DFT results

r2SCAN meta-GGA predicts that TiVB$_4$ (P6/mmm, no. 191) has a volume of the unit cell (Z = 1) of 48.72 Å³. r2SCAN meta-GGA gives Li$_2$BaGeO$_4$ (I$\bar{4}$2m, no. 121) a volume of the unit cell of 207.9 Å³ and a number of atoms in the cell of 16. r2SCAN meta-GGA predicts that Mg14ZnAl (P-6m2) has a volume of the unit cell of 342.2 Å³, a number of atoms in the cell of 16 and a volume per atom of 21.39 Å³. DFT (PBEsol) predicts that SnGeTe$_2$ (R$\bar{3}$m, no. 166) has a volume of the unit cell (hexagonal axes) of 340.1 Å³ and a number of formula units Z of 3. r2SCAN+rVV10 predicts that K$_8$Ag$_4$InAl$_3$As$_8$ (P222, no. 16) has a volume of the unit cell of 604.6 Å³ and a number of formula units Z of 1. r2SCAN+rVV10 predicts that Mg2Pd (I4/mmm) has a volume of the unit cell of 105.4 Å³ and a number of formula units Z of 2. r2SCAN meta-GGA predicts that Ce$_2$OSe$_2$ (Ibam, no. 72) has a volume of the unit cell (Z = 4) of 473.2 Å³ and a volume per atom of 23.66 Å³. mBEEF gives β-PtAl a volume of the unit cell (2 atoms) of 28.03 Å³. MACE-MPA-0+D3(BJ) (machine-learned potential) gives ordered Cd$_{0.25}$Zn$_{0.75}$O (P1, no. 1) a volume of the unit cell of 105.2 Å³, a number of atoms in the cell of 8 and a volume per atom of 13.15 Å³. DFT (PBEsol) gives V3Cr (P4/mmm) a volume of the unit cell of 49.71 Å³ and a number of atoms in the cell of 4. r2SCAN meta-GGA gives Nb3Ni20B6 (Fm-3m) a volume of the unit cell of 1158 Å³ and a number of formula units Z of 4. r2SCAN meta-GGA gives PbMoO$_3$(SeO$_3$) (P$\bar{1}$, no. 2) a volume of the unit cell (36 atoms) of 531.0 Å³ and a volume per atom of 14.75 Å³. rVV10 gives SnGe3Pb5C (R3m) a volume of the unit cell (hexagonal axes) of 861.8 Å³ and a number of atoms in the cell of 30. DFT (PBEsol) gives Au$_6$CdAg (Cmmm, no. 65) a volume of the unit cell of 275.1 Å³, a number of formula units Z of 2 and a volume per atom of 17.19 Å³. DFT (PBEsol) gives CdZn3S3Te (Cm) a volume of the unit cell (16 atoms) of 360.3 Å³. PBE+rVV10L predicts that GeBi$_2$Se$_2$Te$_2$ (R3m, no. 160) has a volume of the unit cell (hexagonal axes, Z = 3) of 627.7 Å³. PET-OMAD-S (machine-learned potential) gives LaMo$_2$Ge$_2$C (P4/mmm, no. 123) a volume of the unit cell of 99.70 Å³ and a number of atoms in the cell of 6. DFT-LDA predicts that Ga$_3$AlAsSb$_3$ (P3m1, no. 156) has a volume of the unit cell (8 atoms) of 212.3 Å³. MACE-MPA-0 (machine-learned potential) predicts that Hf2PtNiSn2 (R3m) has a volume of the unit cell (hexagonal axes, Z = 3) of 365.3 Å³. r2SCAN meta-GGA gives Mn$_2$O(SO$_4$) (I4$_1$/amd, no. 141) a volume of the unit cell (32 atoms) of 389.8 Å³. HISS gives V$_3$Ag$_4$ (P6/mmm, no. 191) a volume of the unit cell of 107.8 Å³ and a number of formula units Z of 1. SCAN gives CsHgF (P4/nmm, no. 129) a volume of the unit cell of 174.4 Å³ and a number of formula units Z of 2. r2SCAN meta-GGA gives Y2HfO5 (Cmcm) a volume of the unit cell (32 atoms) of 496.0 Å³. r2SCAN meta-GGA gives BaRe2P2 (I4/mmm) a volume of the unit cell of 204.5 Å³, a number of atoms in the cell of 10 and a volume per atom of 20.45 Å³.